[DFT (r2SCAN)] orthorhombic GaCrSe3 (space group Pnma, #62): gallium electric field gradient (Vzz) = -1.61 ×10²¹ V/m², quadrupole asymmetry parameter for gallium = 0.64, size of the Ga NMR quadrupolar coupling CQ = 6.65 MHz, highest Ga NQR frequency = 3.54 MHz, chromium electric field gradient (Vzz) = 1.00 ×10²¹ V/m², quadrupole asymmetry parameter for chromium = 0.55
[r2SCAN+rVV10] NaAgAu2Br6 (space group P1): sodium electric field gradient (Vzz) = 0.32 ×10²¹ V/m², quadrupole asymmetry parameter for sodium = 0.76, size of the Na NMR quadrupolar coupling CQ = 0.805 MHz, highest Na NQR frequency = 0.440 MHz, quadrupole asymmetry parameter for silver = 0.66
[DFT (r2SCAN)] MgZr2Zn2 (space group Cmmm): magnesium electric field gradient (Vzz) = -0.68 ×10²¹ V/m², quadrupole asymmetry parameter for magnesium = 0.49, size of the Mg NMR quadrupolar coupling CQ = 3.29 MHz, highest Mg NQR frequency = 0.948 MHz, zirconium electric field gradient (Vzz) = -9.15 ×10²¹ V/m², quadrupole asymmetry parameter for zirconium = 0.16
[r2SCAN+U+rVV10] Cu(NH3)2Cl2 (space group Cmcm): copper electric field gradient (Vzz) = -10.2 ×10²¹ V/m², quadrupole asymmetry parameter for copper = 0.21, size of the Cu NMR quadrupolar coupling CQ = 54.4 MHz, highest Cu NQR frequency = 27.4 MHz, nitrogen electric field gradient (Vzz) = -4.17 ×10²¹ V/m², quadrupole asymmetry parameter for nitrogen = 0.02
[DFT (r2SCAN)] Sm3Co3Ga (space group Cmcm): gallium electric field gradient (Vzz) = 5.68 ×10²¹ V/m², quadrupole asymmetry parameter for gallium = 0.89, size of the Ga NMR quadrupolar coupling CQ = 23.5 MHz, highest Ga NQR frequency = 13.2 MHz
[DFT (r2SCAN)] orthorhombic ZnBeSe2 (space group Pmn2_1, #31): zinc electric field gradient (Vzz) = -0.97 ×10²¹ V/m², quadrupole asymmetry parameter for zinc = 0.03, size of the Zn NMR quadrupolar coupling CQ = 2.87 MHz, highest Zn NQR frequency = 0.860 MHz, beryllium electric field gradient (Vzz) = -0.052 ×10²¹ V/m², quadrupole asymmetry parameter for beryllium = 0.50
[DFT (r2SCAN)] ZrSnS2 (space group R-3m): zirconium electric field gradient (Vzz) = -3.89 ×10²¹ V/m², quadrupole asymmetry parameter for zirconium = 0.00, size of the Zr NMR quadrupolar coupling CQ = 16.6 MHz, highest Zr NQR frequency = 4.97 MHz, tin electric field gradient (Vzz) = 16.4 ×10²¹ V/m², quadrupole asymmetry parameter for tin = 0.00
[r2SCAN+rVV10] orthorhombic CCl3F (space group Pbca, #61): carbon electric field gradient (Vzz) = 1.10 ×10²¹ V/m², quadrupole asymmetry parameter for carbon = 0.06, fluorine electric field gradient (Vzz) = 29.4 ×10²¹ V/m², quadrupole asymmetry parameter for fluorine = 0.01